Calculated properties

AgRhSc2 (Fm-3m) / r2SCAN / energy above the convex hull: 47 meV/atom / atomisation energy per atom: 4.71 eV atom⁻¹ / N(EF): 0.62 per eV per atom / unrenormalised electronic heat capacity coefficient: 5.88 mJ/(mol K²) / ρ: 6.89 g/cc
Ga3Ge2O14SbSr3 (P321) / r2SCAN / heat capacity at 50 K and constant volume: 83 J/(mol K) / heat capacity at 100 K and constant volume: 202 J/(mol K) / heat capacity at 200 K and constant volume: 350 J/(mol K) / heat capacity at 298 K and constant volume: 432 J/(mol K) / heat capacity at 600 K and constant volume: 527 J/(mol K) / heat capacity at 1000 K and constant volume: 557 J/(mol K)
Ni2Si6Ti (P-3m1) / PBEsol+DMFT / electronic specific-heat coefficient γ: 10.323 mJ/(mol K²)
AsCu3S3Se (Cm) / r2SCAN / energy above the convex hull: 33 meV/atom / atomisation energy per atom: 3.50 eV atom⁻¹ / N(EF): 0.09 per eV per atom / unrenormalised electronic heat capacity coefficient: 1.60 mJ/(mol K²) / ρ: 4.84 g/cc